crystal & symmetry & method & result \\
\hline
SnRbH & Ama2 & HSE & volume of the unit cell 374.3 Å³; number of atoms in the cell 12 \\
TaNiAl & F-43m & r²SCAN & cell volume V 188.6 Å³; number of formula units Z 4 \\
LuMg & P-6m2 & PET-MAD-S 1.6 (machine-learned potential) & volume of the conventional unit cell 52.21 Å³; number of atoms in the cell 2; volume per atom 26.10 Å³ \\
HfO2 & P42/nmc & HSE & cell volume (Z = 2) 65.14 Å³ \\
Ru3NbTa2 & P4/mmm & PET-OMAD-S (machine-learned potential) & cell volume 93.38 Å³; number of atoms in the cell 6 \\
C10H12N4O5Te & P1 & r2SCAN+D3(BJ) & unit-cell volume (32 atoms) 304.8 Å³; volume per atom 9.525 Å³ \\
GaCuNi3Ca2Si & P3m1 & HSE & volume of the conventional unit cell 141.5 Å³; number of formula units Z 1 \\
PdCu4 & C2/m & GGA-PBEsol & unit-cell volume 120.7 Å³; number of atoms in the cell 10 \\
Al2Mo3Ti3 & R32 & SevenNet-0 (machine-learned potential) & cell volume (hexagonal axes) 378.3 Å³; number of formula units Z 3; volume per atom 15.76 Å³ \\
TiCoSi & P4/nmm & SevenNet-l3i5 (machine-learned potential) & volume of the conventional unit cell 79.95 Å³; number of atoms in the cell 6; volume per atom 13.33 Å³ \\
Cs20BiAs3S16F8 & P1 & HSEsol & cell volume 1709 Å³; number of atoms in the cell 48 \\
Co4AlTi3 & Im-3m & r²SCAN & cell volume V 205.3 Å³; number of atoms in the cell 16 \\